We ran DFT (PBEsol) on Si (C2/m) (+2% uniaxial strain along [100], other dimensions held) and found that its energy relative to the unstrained cell is 3.507 meV/atom and its uniaxial stress, positive in tension is 2.749 GPa.

When ZrIrCo4 (F-43m) (+1% uniaxial strain along [001]) is calculated with DFT (PBEsol), the energy relative to the unstrained cell is 0.843 meV/atom and the uniaxial stress, positive in tension is 2.273 GPa.

We ran DFT-LDA on titanite-type CaGe2O5 (No. 15) (-2% uniaxial strain parallel to [010]) and found that its energy relative to the unstrained cell is 3.774 meV/atom and its uniaxial stress, positive in tension is -5.481 GPa.

We ran MACE-MPA-0 (machine-learned potential) on Ga2Al3O8 (C2/m) (-1% uniaxial strain along [100]) and found that its energy relative to the unstrained cell is 0.509 meV/atom and its uniaxial stress, positive in tension is -1.604 GPa.

When CdI2-type silicon disulfide (+1% uniaxial strain parallel to [11-20]) is calculated with optB88-vdW, the energy relative to the unstrained cell is 0.971 meV/atom and the uniaxial stress, positive in tension is 1.742 GPa.

When C5H13N3O3 (No. 2) (+1% (001) biaxial strain) is calculated with r2SCAN+rVV10, the energy relative to the unstrained cell is 0.270 meV/atom and the mean in-plane stress, positive in tension is 0.512 GPa.

We ran DFT (PBEsol) on ZrHfNbN3 (No. 156) (-2.25% (0001) biaxial strain) (remark: doubtful) and found that its energy relative to the unstrained cell is 17.36 meV/atom.

We ran PET-OMat-S+D3(BJ) (machine-learned potential) on Sc4C3 (No. 220) (+0.5% (001) biaxial strain) and found that its energy relative to the unstrained cell is 0.422 meV/atom and its mean in-plane stress, positive in tension is 1.028 GPa.

When Si4C3Ge (No. 215) (-1.5% (001) biaxial strain) is calculated with MS-PBEl, the energy relative to the unstrained cell is 5.599 meV/atom and the mean in-plane stress, positive in tension is -4.665 GPa.

When Ti5In (No. 189) (-1% (0001) biaxial strain) is calculated with SevenNet-l3i5 (machine-learned potential), the energy relative to the unstrained cell is 1.172 meV/atom and the mean in-plane stress, positive in tension is -1.003 GPa.

We ran LAK on TiMnRhGe (No. 216) (+1.6% biaxial (001) strain at constant perpendicular cell length) and found that its energy relative to the unstrained cell is 9.874 meV/atom and its mean in-plane stress, positive in tension is 7.300 GPa.

When geikielite (magnesium titanate) (-1.5% uniaxial strain parallel to [0001]) is calculated with r2SCAN meta-GGA, the energy relative to the unstrained cell is 1.960 meV/atom and the uniaxial stress, positive in tension is -3.777 GPa.

When spinel ZnGa2O4 (Fd-3m) (-1.5% uniaxial strain along [110]) is calculated with BEEF-vdW, the energy relative to the unstrained cell is 1.759 meV/atom and the uniaxial stress, positive in tension is -3.291 GPa.

We ran PET-MAD-S 1.6 (machine-learned potential) on LuNb2Al4 (No. 139) (+2% (001) biaxial strain) and found that its energy relative to the unstrained cell is 9.644 meV/atom and its mean in-plane stress, positive in tension is 4.175 GPa.

We ran r2SCAN meta-GGA on AlB4N5 (No. 160) (-0.5% (0001) biaxial strain) and found that its energy relative to the unstrained cell is 1.032 meV/atom and its mean in-plane stress, positive in tension is -4.242 GPa.

We ran DFT-LDA on hanawaltite (Hg7O3Cl2) (-1% (001) biaxial strain) (remark: doubtful: it relaxed to a cell whose proportions differ from the given one's by over 8%) and found that its energy relative to the unstrained cell is 0.967 meV/atom and its mean in-plane stress, positive in tension is -0.725 GPa.

We ran TM on zinc-blende ZnSe (F-43m) (-2% biaxial strain in the (110) plane) and found that its energy relative to the unstrained cell is 8.073 meV/atom and its mean in-plane stress, positive in tension is -2.488 GPa.

When NbTe4 (niobium tetratelluride) (No. 124) (-1.5% (100) biaxial strain) is calculated with MACE-MPA-0 (machine-learned potential), the energy relative to the unstrained cell is 3.758 meV/atom and the mean in-plane stress, positive in tension is -1.400 GPa.

When Hf2TiS5Se (No. 8) ([100] axis strained by +4.5%, remaining dimensions unchanged) is calculated with PET-OMAD-S+D3(BJ) (machine-learned potential), the energy relative to the unstrained cell is 6.544 meV/atom and the uniaxial stress, positive in tension is 2.106 GPa.

When rocksalt potassium fluoride (+1.6% (111) biaxial strain) is calculated with DFT (PBEsol), the energy relative to the unstrained cell is 1.140 meV/atom and the mean in-plane stress, positive in tension is 0.808 GPa.

We ran HSE06 hybrid DFT on Pb3SnSe4 (No. 166) (-3% (0001) biaxial strain) and found that its energy relative to the unstrained cell is 13.18 meV/atom and its mean in-plane stress, positive in tension is -2.390 GPa.

When fct CoPt (+1.2% uniaxial strain parallel to [110]) is calculated with MEAM (force field), the energy relative to the unstrained cell is 0.873 meV/atom and the uniaxial stress, positive in tension is 1.754 GPa.

When PbS (Amm2) (+1% biaxial strain in the (001) plane) is calculated with r2SCAN meta-GGA, the energy relative to the unstrained cell is 0.444 meV/atom and the mean in-plane stress, positive in tension is 0.267 GPa.

We ran r2SCAN+D3(BJ) on W2SnS6 (No. 156) (-1% (0001) biaxial strain) and found that its energy relative to the unstrained cell is 3.551 meV/atom and its mean in-plane stress, positive in tension is -2.901 GPa.

We ran SevenNet-l3i5 (machine-learned potential) on PbSc2RuO6 (No. 146) (-1% (0001) biaxial strain) and found that its energy relative to the unstrained cell is 1.733 meV/atom and its mean in-plane stress, positive in tension is -2.120 GPa.

When CdI2-type tin diselenide (+2.25% [11-20]/[0001] shear strain) is calculated with DFT-LDA, the energy relative to the unstrained cell is 0.423 meV/atom and the shear stress is 0.230 GPa.

We ran PET-OMAD-S (machine-learned potential) on HfMo3N4 (No. 12) (-3% uniaxial strain parallel to [001]) and found that its energy relative to the unstrained cell is 11.83 meV/atom and its uniaxial stress, positive in tension is -12.35 GPa.

When Hg2GeSiAs4 (No. 82) (+1% uniaxial strain parallel to [001]) is calculated with HSE06 hybrid DFT, the energy relative to the unstrained cell is 0.423 meV/atom and the uniaxial stress, positive in tension is 0.571 GPa.

When Cu3AsS4 (No. 215) (-0.8% (001) biaxial strain) is calculated with MACE-MPA-0 (machine-learned potential), the energy relative to the unstrained cell is 0.449 meV/atom and the mean in-plane stress, positive in tension is -0.482 GPa.

We ran MACE-MPA-0 (machine-learned potential) on Ti2WNi (No. 225) (+0.5% uniaxial strain parallel to [001]) and found that its energy relative to the unstrained cell is 0.191 meV/atom and its uniaxial stress, positive in tension is 0.832 GPa.

We ran r2SCAN meta-GGA on ZrTiPt2Si2 (No. 115) (-2.4% biaxial (100) strain at constant perpendicular cell length) and found that its energy relative to the unstrained cell is 27.37 meV/atom and its mean in-plane stress, positive in tension is -10.79 GPa.

We ran SOGGA on InGa3P2Sb2 (R3m) (+4.5% shear strain between [11-20] and [1-100]) and found that its energy relative to the unstrained cell is 5.326 meV/atom and its shear stress is 1.384 GPa.